Simulation summary

HSE predicts that the (112̄0) face of ScTe (P6₃/mmc) (thickness t = 10.2 Å) has a density of electronic states g(E) within roughly 0.4 eV on either side of the Fermi level of 0.574 states/eV per atom.
r²SCAN gives Sc2CrRh5B2 (P4/mbm) a spectral reflectance R(λ) at 450 nm of 48 %, a spectral reflectance R(λ) at 550 nm of 52 %, a spectral reflectance R(λ) at 633 nm of 55 % and a spectral reflectance R(λ) at 650 nm of 55 %.
r²SCAN gives ordered NaCuTe₀.₅Se₀.₅ (P6̄m2) a distance between the nearest copper and selenium atoms of 2.46 Å, a distance between the nearest copper and tellurium atoms of 2.46 Å and a distance between the nearest sodium and selenium atoms of 3.17 Å.
r²SCAN gives Hg₆S₅Se (P3m1) a D_calc of 7.503 g/cc, an average nearest-neighbor distance ⟨d_NN⟩ of 2.575 Å, a length of lattice vector a of 4.220 Å, a c-axis lattice parameter of 20.70 Å and an average distance from the Hg site to its 4 nearest neighbors of 2.586 Å.
r²SCAN predicts that Rb₂NaGaF₆ (Fm3̄m) (remark: without LO-TO splitting) has a maximum zone-center phonon frequency (no LO-TO splitting) of 531 1/cm.
r2SCAN shifted to the HSE06 gap gives Tl₃BiSc₂S₆ (C2/m) a calculated energy difference ΔE (absorption onset minus band gap) of 0.96 eV, a direct absorption edge (α = 10 μm⁻¹) of 2.68 eV, a coefficient of direct absorption for 589 nm light of 0.00 per μm and an ideal solar cell efficiency for a 0.5 μm thick absorber with direct absorption only of 8.9 %.
r²SCAN predicts that Na(H3PO4)(H2PO4) (P21/c) has a calculated band gap of 6.41 eV.
r²SCAN gives MgCrF₅ (C2/c) (cell parameters taken from MnCrF₅) (remark: doubtful) a conduction-band effective mass of 2.19 mₑ.